C7H14ClNO6 (P-1) by r²SCAN+rVV10 -> hole effective mass at 2 degrees from the crystallographic a direction 9.6 m0